TaNi7 [No. 225], -1.5% [110] uniaxial strain; r2SCAN-L (remark: doubtful); degree of spin polarisation around EF -51.08 %; maximum atom-resolved spin moment 0.786 μB
Sr2Ni4Si3 [No. 119], in the Sr2Pt4Si3 lattice; r2SCAN meta-GGA; degree of spin polarisation around EF -10.47 %; maximum atom-resolved spin moment 0.524 μB